Lu2Ir5InB2 in #127, gap: HSE06 by PBEsol, with independent particles => absorber thickness for OD = 3 at λ = 193 nm 47 nm, thin-film refractive index (n) at λ = 193 nm 2.35, extinction coefficient k of the film at 193 nm 2.21